Cs2AgCuBr3Cl3 in Fmm2 by DFT (PBEsol) => volume of the conventional unit cell 1135 Å³, number of atoms in the cell 40, volume per atom 28.39 Å³
Cu2MgIn2S5 in I-42d by r2SCAN meta-GGA => volume of the conventional unit cell 1714 Å³, number of formula units Z 8, volume per atom 21.43 Å³
rock-salt SiC in Fm-3m by DFT (PBEsol) => volume of the conventional unit cell 65.62 Å³, number of formula units Z 4, volume per atom 8.203 Å³
SrGeO3 in R-3 by r2SCAN meta-GGA => volume of the conventional unit cell (hexagonal axes) 382.8 Å³, number of atoms in the cell 30
Si3Ni2 in I4/mmm by PET-OMat-S (machine-learned potential) => volume of the conventional unit cell (Z = 2) 123.1 Å³
AgSi2SbAs2 in Cmc2_1 by HSE06+D3 => volume of the conventional unit cell 553.4 Å³, number of formula units Z 4
W2MnB4 in Immm by r2SCAN meta-GGA => volume of the conventional unit cell 132.7 Å³, number of formula units Z 2
Ga4AlAs3Sb2 in Imm2 by r2SCAN meta-GGA => volume of the conventional unit cell 502.3 Å³, number of formula units Z 2